## monoclinic Y$_2$MoO$_6$
DFT (r2SCAN) results
highest phonon frequency: 886 cm-1
highest longitudinal phonon frequency at gamma: 880 cm-1
mean phonon frequency: 363 cm-1
Debye temperature of the mean phonon frequency: 695 K
widest phonon gap: 78 cm-1
zero point energy: 67.4 meV/atom

## δ-ZnAu$_2$(CN)$_4$
DFT (r2SCAN) results
highest phonon frequency: 2264 cm-1
mean phonon frequency: 496 cm-1
Debye temperature of the mean phonon frequency: 951 K
widest phonon gap: 1647 cm-1
zero point energy: 92.2 meV/atom
isochoric specific heat at 298 K: 0.364 J/(g K)

## orthorhombic CsTbSiS$_4$ (space group P2$_1$2$_1$2$_1$, No. 19)
r2SCAN+rVV10 results
highest phonon frequency: 588 cm-1
highest longitudinal phonon frequency at gamma: 588 cm-1
mean phonon frequency: 220 cm-1
Debye temperature of the mean phonon frequency: 423 K
widest phonon gap: 95 cm-1
zero point energy: 41.0 meV/atom

## hexagonal YCo(CN)$_6$ (space group P6$_3$/mmc, No. 194)
DFT (r2SCAN) results
highest phonon frequency: 2265 cm-1
mean phonon frequency: 592 cm-1
Debye temperature of the mean phonon frequency: 1136 K
widest phonon gap: 1603 cm-1
zero point energy: 110.1 meV/atom
isochoric specific heat at 298 K: 0.784 J/(g K)